Q: What does r2SCAN give for Mg6Ge2Si in P-62m?
A: The distance between the nearest magnesium and germanium atoms is 2.67 Å and the distance between the nearest magnesium and silicon atoms is 2.73 Å.

Task: estimate the r2SCAN+rVV10 result for ZnGaSb₂ in I4̄2d.
Answer: distance between the nearest zinc and antimony atoms 2.61 Å and distance between the nearest gallium and antimony atoms 2.64 Å

Task: estimate the r2SCAN result for monoclinic gadolinium niobate.
Answer: distance between the nearest niobium and oxygen atoms 1.85 Å and distance between the nearest gadolinium and oxygen atoms 2.35 Å

Q: What does r2SCAN give for LiHgPu₂O₈ in Cmmm?
A: The distance between the nearest plutonium and oxygen atoms is 1.81 Å, the distance between the nearest lithium and oxygen atoms is 2.01 Å and the distance between the nearest mercury and oxygen atoms is 2.03 Å.

Task: estimate the r2SCAN+rVV10 result for La₂Te₂S in Ibam.
Answer: distance between the nearest lanthanum and sulfur atoms 2.84 Å and distance between the nearest lanthanum and tellurium atoms 3.20 Å

Q: What does r2SCAN give for Mg₂Ag₅In in Pbam?
A: The distance between the nearest magnesium and silver atoms is 2.83 Å, the shortest Ag–Ag bond length is 2.90 Å and the distance between the nearest silver and indium atoms is 2.90 Å.

Q: What does r2SCAN give for Ca₄In₃Ge in Pmm2?
A: The distance between the nearest indium and germanium atoms is 2.82 Å, the shortest In–In bond length is 2.92 Å, the distance between the nearest calcium and germanium atoms is 3.14 Å and the distance between the nearest calcium and indium atoms is 3.25 Å.

Q: What does r2SCAN give for Ca₂RhGa in P2₁/m?
A: The distance between the nearest rhodium and gallium atoms is 2.44 Å, the distance between the nearest calcium and rhodium atoms is 3.03 Å and the distance between the nearest calcium and gallium atoms is 3.06 Å.

Task: estimate the r2SCAN result for TiNb2Mo in Fm-3m.
Answer: distance between the nearest niobium and molybdenum atoms 2.81 Å and distance between the nearest titanium and niobium atoms 2.81 Å

Task: estimate the r2SCAN+U result for NaBiMnF₆ in P3̄1c.
Answer: distance between the nearest manganese and fluorine atoms 2.12 Å, distance between the nearest sodium and fluorine atoms 2.27 Å and distance between the nearest bismuth and fluorine atoms 2.28 Å

Task: estimate the r2SCAN+rVV10 result for YInCl₄ in C2/c.
Answer: distance between the nearest yttrium and chlorine atoms 2.59 Å and distance between the nearest indium and chlorine atoms 2.94 Å

Task: estimate the r2SCAN result for LaCoAs₂ in Cmmm.
Answer: distance between the nearest cobalt and arsenic atoms 2.35 Å, shortest As–As bond length 2.60 Å and distance between the nearest lanthanum and arsenic atoms 3.13 Å

Task: estimate the r2SCAN+rVV10 result for Fr₂YbInI₆ in Fm3̄m.
Answer: distance between the nearest ytterbium and iodine atoms 3.02 Å, distance between the nearest indium and iodine atoms 3.12 Å and distance between the nearest francium and iodine atoms 4.34 Å

Task: estimate the r2SCAN result for ZrV₂Pd₉ in R3̄m.
Answer: distance between the nearest vanadium and palladium atoms 2.72 Å, shortest Pd–Pd bond length 2.75 Å and distance between the nearest zirconium and palladium atoms 2.78 Å

Q: What does r2SCAN give for Pd₂CuGe in Cmcm?
A: The shortest Cu–Cu bond length is 2.50 Å and the distance between the nearest palladium and germanium atoms is 2.54 Å.

Task: estimate the r2SCAN result for Sc₂FeCo₅B₂ in P4/mbm.
Answer: distance between the nearest cobalt and boron atoms 2.07 Å, distance between the nearest iron and cobalt atoms 2.47 Å and distance between the nearest scandium and boron atoms 2.49 Å

Task: estimate the r2SCAN result for Au₈AlGe₂ in Immm.
Answer: distance between the nearest gold and germanium atoms 2.62 Å and distance between the nearest gold and aluminum atoms 2.65 Å

Task: estimate the r2SCAN result for Hf6C4P in Cmcm.
Answer: distance between the nearest hafnium and carbon atoms 2.22 Å and distance between the nearest hafnium and phosphorus atoms 2.58 Å

Task: estimate the r2SCAN+rVV10 result for CsLiHgS₂ in Cmme.
Answer: distance between the nearest mercury and sulfur atoms 2.33 Å, distance between the nearest lithium and sulfur atoms 2.51 Å and distance between the nearest cesium and sulfur atoms 3.55 Å

Q: What does r2SCAN+rVV10 give for KBiSn₂F₈ in P2/m?
A: The distance between the nearest tin and fluorine atoms is 2.10 Å, the distance between the nearest bismuth and fluorine atoms is 2.23 Å and the distance between the nearest potassium and fluorine atoms is 2.62 Å.

Q: What does r2SCAN+rVV10 give for C₁₀H₁₈I₂O₄Sn in C2/c?
A: The distance between the nearest hydrogen and carbon atoms is 1.09 Å, the distance between the nearest carbon and oxygen atoms is 1.23 Å, the distance between the nearest tin and carbon atoms is 2.15 Å and the distance between the nearest tin and iodine atoms is 2.84 Å.

Task: estimate the r2SCAN+rVV10 result for Na₂AgBiBr₆ in R3.
Answer: distance between the nearest silver and bromine atoms 2.80 Å, distance between the nearest bismuth and bromine atoms 2.86 Å and distance between the nearest sodium and bromine atoms 2.88 Å

Q: What does r2SCAN give for TiPdSb in P6̄2m?
A: The distance between the nearest palladium and antimony atoms is 2.60 Å and the distance between the nearest titanium and antimony atoms is 2.87 Å.

Q: What does r2SCAN give for FeNi6Pt5 in Immm?
A: The distance between the nearest nickel and platinum atoms is 2.54 Å and the distance between the nearest iron and nickel atoms is 2.59 Å.

Task: estimate the r2SCAN result for La₂MgNiO₆ in R3̄.
Answer: distance between the nearest nickel and oxygen atoms 1.87 Å, distance between the nearest magnesium and oxygen atoms 2.02 Å and distance between the nearest lanthanum and oxygen atoms 2.46 Å

Task: estimate the r2SCAN result for Y₆C₂AsSe₃ in C2/m.
Answer: distance between the nearest yttrium and carbon atoms 2.52 Å, distance between the nearest yttrium and arsenic atoms 2.78 Å and distance between the nearest yttrium and selenium atoms 2.83 Å

Task: estimate the r2SCAN result for WPt5 in P-62m.
Answer: shortest Pt–Pt bond length 2.73 Å and distance between the nearest tungsten and platinum atoms 2.77 Å

Task: estimate the r2SCAN result for Zr₃NiPtAuAl₃ in P6̄.
Answer: distance between the nearest nickel and aluminum atoms 2.54 Å, distance between the nearest platinum and aluminum atoms 2.63 Å, distance between the nearest gold and aluminum atoms 2.65 Å and distance between the nearest zirconium and nickel atoms 2.72 Å

Task: estimate the r2SCAN+rVV10 result for Ag(NH₃)Br in P2₁/m.
Answer: distance between the nearest nitrogen and hydrogen atoms 1.02 Å, distance between the nearest silver and nitrogen atoms 2.19 Å and distance between the nearest silver and bromine atoms 2.55 Å

Task: estimate the r2SCAN result for Sc2Fe2GeSiB in Cm.
Answer: distance between the nearest iron and boron atoms 1.83 Å, distance between the nearest iron and silicon atoms 2.22 Å, distance between the nearest iron and germanium atoms 2.29 Å and distance between the nearest scandium and boron atoms 2.50 Å

Task: estimate the r2SCAN result for CaIrGaAl in Cmc2₁.
Answer: distance between the nearest iridium and aluminum atoms 2.51 Å, distance between the nearest iridium and gallium atoms 2.54 Å and distance between the nearest calcium and iridium atoms 2.90 Å

Task: estimate the r2SCAN result for SrZn₂InGe in I4mm.
Answer: distance between the nearest zinc and germanium atoms 2.61 Å, distance between the nearest zinc and indium atoms 2.70 Å and distance between the nearest strontium and germanium atoms 3.36 Å